Calculated properties

ScAuGe (P-62m)
functional: r²SCAN
unit cell volume (9 atoms): 164.1 Å³

La2AsSe (P4/mmm)
functional: LDA
unit cell volume: 109.1 Å³
number of formula units Z: 1

ordered RbCuS0.5Se0.5 (Amm2)
functional: MACE-MPA-0 (machine-learned potential)
unit cell volume (12 atoms): 390.5 Å³

SrCaO4 (C2)
functional: PBEsol
unit cell volume: 164.2 Å³
number of formula units Z: 2
volume per atom: 13.68 Å³

Mo4AlS8 (F-43m)
functional: PBEsol
unit cell volume (52 atoms): 902.5 Å³

Zr6Al2P (P-62m)
functional: PET-MAD-S 1.6 (machine-learned potential)
unit cell volume: 184.7 Å³
number of atoms in the cell: 9
volume per atom: 20.53 Å³

Cs2KRbCa4Sb4 (I4mm)
functional: optB88-vdW
unit cell volume: 1001 Å³
number of formula units Z: 2

CuPS2 (Amm2)
functional: PBE+D3
unit cell volume: 125.7 Å³
number of formula units Z: 2

La2PtO4 (I4/mmm)
functional: PBEsol
unit cell volume: 207.0 Å³
number of atoms in the cell: 14
volume per atom: 14.79 Å³

Ga6P5As (C2)
functional: PBEsol
unit cell volume (Z = 2): 492.1 Å³

Zr4CN3 (I4/mmm)
functional: r²SCAN
unit cell volume (Z = 2): 197.1 Å³

Rb2PoI6 (I4/m)
functional: r²SCAN
unit cell volume (18 atoms): 830.1 Å³

tetragonal BiOCl
functional: r2SCAN+D3(BJ)
unit cell volume (Z = 2): 111.5 Å³

CuAgB2S2Se2 (C2)
functional: PBEsol
unit cell volume: 257.4 Å³
number of formula units Z: 2

Al5P2AsSb2 (Imm2)
functional: PBEsol
remark: doubtful: it relaxed to a cell whose proportions differ from the given one's by over 8%
unit cell volume (20 atoms): 483.2 Å³

Pd (Fm-3m)
functional: AM05
unit cell volume (4 atoms): 57.68 Å³